{"compound": "β-FeP4", "method": "first-order quasi-harmonic phonons in HSE06 (with r²SCAN's k-mesh correction)", "coefficient of linear thermal expansion α_L at 300 K, averaged over directions (HSE06 hybrid functional) [ppm/°C]": 5.8, "mean linear thermal expansion coefficient from 300 to 1000 K calculated with HSE06 [ppm/°C]": 7.0, "HSE06-calculated mean Grüneisen constant at 300 K": 1.09, "HSE06-calculated thermal pressure slope α_V·K_T at 300 K [MPa/K]": 2.46, "K_R (300 K, HSE06) [GPa]": 139.3, "constant-pressure heat capacity C_p at 300 K (HSE06) [J/(mol K)]": 98.5}
{"compound": "Ca1 O4 Rh2", "space_group": "Pnma", "method": "first-order quasi-harmonic phonons in HSE06 (with r²SCAN's k-mesh correction)", "coefficient of linear thermal expansion α_L at 300 K, averaged over directions (HSE06 hybrid functional) [ppm/°C]": 6.73, "mean linear thermal expansion coefficient from 300 to 1000 K calculated with HSE06 [ppm/°C]": 8.2, "HSE06-calculated mean Grüneisen constant at 300 K": 1.42, "HSE06-calculated thermal pressure slope α_V·K_T at 300 K [MPa/K]": 4.03, "K_R (300 K, HSE06) [GPa]": 196.8, "constant-pressure heat capacity C_p at 300 K (HSE06) [J/(mol K)]": 130.2}
{"compound": "Al1 N3 O1 Si2", "space_group": "P21/m", "method": "first-order quasi-harmonic phonons in HSE06 (with r²SCAN's k-mesh correction)", "coefficient of linear thermal expansion α_L at 300 K, averaged over directions (HSE06 hybrid functional) [ppm/°C]": 1.1, "mean linear thermal expansion coefficient from 300 to 1000 K calculated with HSE06 [ppm/°C]": 2.7, "HSE06-calculated mean Grüneisen constant at 300 K": 0.34, "HSE06-calculated thermal pressure slope α_V·K_T at 300 K [MPa/K]": 0.73, "K_R (300 K, HSE06) [GPa]": 214.4, "constant-pressure heat capacity C_p at 300 K (HSE06) [J/(mol K)]": 98.0, "experiment": "Al1 N3 O1 Si2 (β-sialon, P63/m): linear thermal expansion coefficient 3 10⁻⁶/K (ceramic)"}
{"compound": "C3 Hf1 Zr2", "space_group": "Immm", "method": "first-order quasi-harmonic phonons in HSE06 (with r²SCAN's k-mesh correction)", "coefficient of linear thermal expansion α_L at 300 K, averaged over directions (HSE06 hybrid functional) [ppm/°C]": 5.7, "mean linear thermal expansion coefficient from 300 to 1000 K calculated with HSE06 [ppm/°C]": 6.8, "HSE06-calculated mean Grüneisen constant at 300 K": 1.67, "HSE06-calculated thermal pressure slope α_V·K_T at 300 K [MPa/K]": 4.06, "K_R (300 K, HSE06) [GPa]": 234.1, "constant-pressure heat capacity C_p at 300 K (HSE06) [J/(mol K)]": 114.0}